Within r²SCAN, trigonal TlPt2S3 (P-3m1, no. 164) is found to have a ratio of bulk modulus to shear modulus of 1.72, a longitudinal sound velocity of 2.71 km/s, a vt of 1.55 km/s, a mean acoustic wave velocity of 1.72 km/s, a θ_Debye of 182 K and an amorphous limit of the lattice thermal conductivity of 0.41 W/mK.
tetragonal Mg2Pd6Ag (P42/mnm, no. 136) was studied in r²SCAN, where its mean ε2 over 800–2500 nm (interband only, no Drude term) equals 46.